{"formula": "IrFeBaO6", "sg": "P312", "xc": "r2SCAN+U", "ΔE_hull [meV/atom]": 63, "electronic density of states at the Fermi level N(EF) [per eV per atom]": 0.14, "band value of the electronic specific heat coefficient [mJ/(mol K²)]": 2.88, "mass density [g/cm³]": 5.95, "energy of formation including the spin-orbit interaction [eV/atom]": -1.583}
{"formula": "Mg5Ni4Cu", "sg": "P4/mmm", "xc": "DFT (r2SCAN)", "ΔE_hull [meV/atom]": 60, "atomisation energy per atom [eV/atom]": 3.19, "electronic density of states at the Fermi level N(EF) [per eV per atom]": 0.36, "band value of the electronic specific heat coefficient [mJ/(mol K²)]": 8.6, "mass density [g/cm³]": 4.98}
{"formula": "Ti3NS3", "sg": "P21/m", "xc": "DFT (r2SCAN)", "ΔE_hull [meV/atom]": 94, "atomisation energy per atom [eV/atom]": 5.59, "electronic density of states at the Fermi level N(EF) [per eV per atom]": 0.45, "band value of the electronic specific heat coefficient [mJ/(mol K²)]": 7.42, "mass density [g/cm³]": 4.00}
{"formula": "CoLa4Sb", "sg": "P21/m", "xc": "DFT (r2SCAN)", "ΔE_hull [meV/atom]": 79, "atomisation energy per atom [eV/atom]": 4.33, "electronic density of states at the Fermi level N(EF) [per eV per atom]": 0.66, "band value of the electronic specific heat coefficient [mJ/(mol K²)]": 9.42, "mass density [g/cm³]": 6.52, "energy of formation including the spin-orbit interaction [eV/atom]": -0.500}
{"formula": "Pt2NiSi4", "sg": "R-3m", "xc": "DFT (r2SCAN)", "ΔE_hull [meV/atom]": 74, "atomisation energy per atom [eV/atom]": 5.43, "electronic density of states at the Fermi level N(EF) [per eV per atom]": 0.31, "band value of the electronic specific heat coefficient [mJ/(mol K²)]": 5.18, "mass density [g/cm³]": 8.93, "energy of formation including the spin-orbit interaction [eV/atom]": -0.465}
{"formula": "RhPd3Na3O8", "sg": "C2/m", "xc": "DFT (r2SCAN)", "ΔE_hull [meV/atom]": 87, "atomisation energy per atom [eV/atom]": 3.90, "electronic density of states at the Fermi level N(EF) [per eV per atom]": 0.16, "band value of the electronic specific heat coefficient [mJ/(mol K²)]": 5.7, "mass density [g/cm³]": 5.68}
{"formula": "Ag3Te", "sg": "Pm-3m", "xc": "DFT (r2SCAN)", "ΔE_hull [meV/atom]": 102, "atomisation energy per atom [eV/atom]": 2.70, "electronic density of states at the Fermi level N(EF) [per eV per atom]": 0.20, "band value of the electronic specific heat coefficient [mJ/(mol K²)]": 1.92, "mass density [g/cm³]": 9.31, "energy of formation including the spin-orbit interaction [eV/atom]": 0.030}
{"formula": "PtRh2V", "sg": "Ama2", "xc": "DFT (r2SCAN)", "ΔE_hull [meV/atom]": 1, "atomisation energy per atom [eV/atom]": 5.77, "electronic density of states at the Fermi level N(EF) [per eV per atom]": 0.78, "band value of the electronic specific heat coefficient [mJ/(mol K²)]": 7.32, "mass density [g/cm³]": 13.6, "energy of formation including the spin-orbit interaction [eV/atom]": -0.465}
{"formula": "ZnEuBaS3", "sg": "Cmcm", "xc": "r2SCAN+rVV10", "ΔE_hull [meV/atom]": 46, "atomisation energy per atom [eV/atom]": 4.53, "electronic density of states at the Fermi level N(EF) [per eV per atom]": 0.20, "band value of the electronic specific heat coefficient [mJ/(mol K²)]": 2.82, "mass density [g/cm³]": 4.95}
{"formula": "AlRh2", "sg": "Pnma", "xc": "DFT (r2SCAN)", "ΔE_hull [meV/atom]": 62, "atomisation energy per atom [eV/atom]": 5.54, "electronic density of states at the Fermi level N(EF) [per eV per atom]": 0.57, "band value of the electronic specific heat coefficient [mJ/(mol K²)]": 4.02, "mass density [g/cm³]": 9.51}
{"formula": "AuAgSb4", "sg": "P21/c", "xc": "r2SCAN+rVV10", "ΔE_hull [meV/atom]": 74, "atomisation energy per atom [eV/atom]": 2.98, "electronic density of states at the Fermi level N(EF) [per eV per atom]": 0.41, "band value of the electronic specific heat coefficient [mJ/(mol K²)]": 5.88, "mass density [g/cm³]": 8.70, "energy of formation including the spin-orbit interaction [eV/atom]": 0.033}
{"formula": "SrNiGa6", "sg": "P4/mmm", "xc": "DFT (r2SCAN)", "ΔE_hull [meV/atom]": 21, "atomisation energy per atom [eV/atom]": 3.35, "electronic density of states at the Fermi level N(EF) [per eV per atom]": 0.25, "band value of the electronic specific heat coefficient [mJ/(mol K²)]": 4.64, "mass density [g/cm³]": 6.41}